Computed values

| Crystal | Symmetry | Method | Peak figure of merit with holes at 900 K for the lattice scaled from 300 K |
|---|---|---|---|
| CdZn3S4 | P-43m | derived from AMSET without the carriers' screening of phonons (r2SCAN's bands fitted to HSE06's, with spin-orbit coupling), and from the phonons' Boltzmann equation (r2SCAN+rVV10) | 0.42 |